Computed values

We ran r²SCAN on Sn2InZn in P4/mmm, No. 123 and found that its number of electrons in occupied 3d states per Zn atom is 10, its centroid of the occupied Zn 3d PDOS (EF = 0) is -7.61 eV, its number of electrons in occupied 5s states per In atom is 1.5, its centroid of the occupied In 5s PDOS (EF = 0) is -4.31 eV, its number of electrons in occupied 5p states per In atom is 1.6 and its centroid of the occupied In 5p PDOS (EF = 0) is -4.16 eV.

We ran r²SCAN on ZrIrCu in Cmcm and found that its calculated band gap Eg is 0.00 eV.

We ran r2SCAN with HSE06 band edges on the O_i defect in lithium metahafnate (Li2HfO3) in C2/c, No. 15 (at the defect's most favorable μ limit) and found that its defect formation energy ΔHD,q (q = +2, EF = EV) is 1.35 eV, its defect formation energy ΔHD,q (q = +1, EF = EV) is 1.68 eV, its defect formation energy ΔHD,q (q = 0, EF = EV) is 2.39 eV, its defect formation energy ΔHD,q (q = -1, EF = EV) is 5.41 eV and its defect formation energy ΔHD,q (q = -2, EF = EV) is 8.88 eV.

When Sn6Sr2Ba in P6/mmm, No. 191 is calculated with r²SCAN, the number of electrons in occupied 5p states per Ba atom is 6.0, the centroid of the occupied Ba 5p PDOS (EF = 0) is -13.93 eV, the number of electrons in occupied 5s states per Sn atom is 1.6, the centroid of the occupied Sn 5s PDOS (EF = 0) is -7.23 eV, the number of electrons in occupied 5p states per Sn atom is 3.1 and the centroid of the occupied Sn 5p PDOS (EF = 0) is -2.47 eV.

We ran r2SCAN+U on distorted infinite-layer FeCaO2 and found that its total magnetic moment per atom is 0.00 μ_B/atom.

We ran r²SCAN on Al4Ga3Ba2Ge in P-4m2, No. 115 and found that its CIELAB lightness is 81, its CIELAB red-green coordinate a* is -1, its b* is -2 and its CIELAB chroma C* is 2.

When Na3Ce2NpN6 in C2/m is calculated with r²SCAN, the E above hull is 17 meV atom⁻¹, the cohesive energy is 4.75 eV per atom, the ρ is 6.14 g/cc and the E_form (SOC) is -1.091 eV per atom.

We ran r²SCAN on Cu2Si2As3P in C2, No. 5 and found that its ωp is 3.60 eV, its vF,rms is 4.39 ×10⁵ m/s, its bulk resistivity × electron mean free path is 18.5 ×10⁻¹⁶ Ω m², its smallest intraband plasma frequency is 3.53 eV, its Drude plasma energy (maximum over directions) is 3.65 eV and its figure of merit ρλ along the optimal transport axis is 17.7 ×10⁻¹⁶ Ω m².

When magnesium fluoride (100) (P42/mnm)/silver indium telluride (110) (I-42d) is calculated with r2SCAN+rVV10 with HSE06 band edges, the barrier height for holes going from MgF2 to AgInTe2 is -5.81 eV and the barrier height for electrons going from AgInTe2 to MgF2 is 3.03 eV.

When UIn2NaCl6 in R3, No. 146 is calculated with r2SCAN+U, the mean atomic volume is 31.4 Å3/atom.

When Pd2Nb3Ti3 in R32, No. 155 is calculated with PET-OMat-S (machine-learned potential), the bulk modulus is 152 GPa.

When a (001)-oriented film of PtY2Si (~7 Å thick, indexed on the ordered crystal's axes, outermost Y replaced by La) is calculated with r²SCAN, the work function φ is 1.96 eV.

We ran r²SCAN on Zn3RuSc2 in R-3m, No. 166 and found that its wavelength of the dip in R(λ) is 670 nm and its dip reflectance is 51 %.

We ran r2SCAN+rVV10 on Bi3Gd5 in P63/mcm, No. 193 and found that its DOS at the Fermi level (SOC included) is 0.38 per eV per atom.

When ZnAlON in Pca21 (at 300 K) is calculated with r²SCAN, the lattice contribution to the thermal conductivity parallel to a is 20 W/m-K, the lattice thermal conductivity κl in the b direction is 13 W/m-K and the κL along c is 26 W/m-K.

We ran GGA-PBEsol on NiScLiSi in F-43m, No. 216 and found that its C44 is 96.59 GPa, its polycrystalline Poisson's ratio ν (Hill average) is 0.222, its longitudinal wave speed cL in a polycrystal is 7.176 km s⁻¹, its polycrystalline shear wave velocity is 4.289 km s⁻¹ and its Debye temperature derived from elastic moduli is 601.8 K.

We ran HSE on ZrZnCs2S4 in Fddd, No. 70 and found that its calculated band gap Eg is 4.07 eV.

When ordered PbSi1.5Ge1.5 in Cm, No. 8 is calculated with LDA, the Debye temperature derived from elastic moduli is 295.9 K.

We ran SG4 on Li2PbSe3 in Imm2 (remark: without LO-TO splitting) and found that its highest Γ-point phonon frequency is 372 cm^-1.

We ran r²SCAN on Cs4O12Br in Im-3, No. 204 and found that its volume magnetization μ0M is 0.090 T.

We ran HSE on F on O's site in scheelite-type CaMoO4 in I41/a (remark: further charges may be stable) and found that its (+/0) defect level above the top of the valence band is 3.46 eV and its (+/0) defect level below the bottom of the conduction band is 1.60 eV.

We ran r2SCAN+rVV10 on MnCsP in P4/nmm, No. 129 (T/K = 600) and found that its median vg of heat-carrying phonons along the κ_max direction is 1.3 km s⁻¹ and its median τ of heat-carrying phonons along the κ_max direction is 7.7 ps.

When AuFeBr3Cl in P1, No. 1 is calculated with r2SCAN+U+rVV10 shifted to the HSE06 gap, the calculated E_onset − Eg is 0.07 eV, the photon energy at which the direct absorption coefficient reaches 10 μm⁻¹ is 2.33 eV, the optical absorption coefficient for vertical transitions at a wavelength of 589 nm is 1.7 per μm and the ideal solar cell efficiency for a 0.5 μm thick absorber with direct absorption only is 19.8 %.

When CuCs3F6 in P-1, No. 2 is calculated with HSE, the softest optical mode frequency at q = 0 (negative if unstable) is 28.26 cm^-1.

When Ca2LiNaAsP in Pm, No. 6 (superlattice with a 2 + 2 repeat) is calculated with HSE, the calculated band gap Eg is 2.38 eV.

When Pt6Co7 in R-3m, No. 166 is calculated with r2SCAN+DMFT at 600 K with a fixed double counting, the percentage of magnetic-ion-derived states at the poorer edge of the DMFT gap Eg, reported as 0 if Eg is zero or set by a wide band is 0.00 %.

When Sr3CoRuO6 in C2/c is calculated with r2SCAN+U, the average volume of strontium atoms by Bader partitioning is 16.0 Å3, the average volume of cobalt atoms by Bader partitioning is 11.2 Å3, the average volume of ruthenium atoms by Bader partitioning is 10.3 Å3 and the average volume of oxygen atoms by Bader partitioning is 13.3 Å3.

When β-SnLi is calculated with r²SCAN, the intrinsic resistivity at 300 K is 21.0 μΩ cm. In the lab, SnLi (P2/m) shows a resistivity of 30.1 μΩ cm (323 K, electrical conductivity).

We ran r2SCAN+U on Rb4La3PuO8 in R-3m and found that its volume magnetization μ0M is 0.19 T.

When Ge3S2Se2Te2 in P3m1 is calculated with r2SCAN+rVV10, the mean atomic volume is 23.2 Å3/atom.

We ran GGA-PBEsol on ordered Cr3Sn0.5Si0.5 in R-3, No. 148 and found that its mean atomic volume is 12.3 Å3/atom.

We ran HSE06+SOC on Sc4C3 in I-43d, No. 220 and found that its intrinsic carrier density at 600 K is 2.9e+15 per cm³ and its intrinsic carrier density at 900 K is 2e+17 per cm³.